{"compound": "Mg9Si2Te12", "space_group": "#162", "method": "r²SCAN+rVV10", "cell volume [Å³]": 636.2, "number of formula units Z": 1}
{"compound": "ordered Mg0.5Zn0.5O", "space_group": "#26", "method": "MACE-MPA-0+D3(BJ) (machine-learned potential)", "unit cell volume [Å³]": 95.67, "number of atoms in the cell": 8}
{"compound": "HgCd2SSe2", "space_group": "P3m1", "method": "DFT-r2SCAN", "unit cell volume (6 atoms) [Å³]": 167.3, "volume per atom [Å³]": 27.88}
{"compound": "Cs2AuTlI6", "space_group": "P4/mmm", "method": "DFT-PBEsol", "cell volume (Z = 1) [Å³]": 408.4}